{"compound": "trigonal NaSrBiCl6", "space_group": "P-31c", "method": "r²SCAN shifted to the HSE06 gap + spin-orbit coupling", "long-wavelength index of refraction": 1.86, "ε∞": 3.46, "n(589 nm)": 1.93, "Δn (long-wavelength limit)": 0.039, "Δn(589 nm)": 0.042, "constringence": 17}